First-principles data

r²SCAN gives tetragonal SrAg₉Al₂ (210) [I4₁/amd, no. 141] a surface energy of 0.89 J m⁻². r²SCAN predicts that orthorhombic CaAl₂Se₂S₂ [Cccm, no. 66] (for T = 300 K) has a median mean free path of heat-carrying phonons of 10 nm, a median v_g (heat carriers) of 2.5 km s⁻¹ and a median lifetime of the phonons responsible for heat conduction of 4.0 ps. r²SCAN predicts that Hg2Zn3S3Te2 [R3m] has a heat of formation of -0.49 eV per atom. r²SCAN+rVV10 gives Pm-3m BaMoO3(110) on C2/m Ga2O3(100) (remark: this method failed a lab check: work of separation) a work of separation W_sep of 0.86 J m⁻².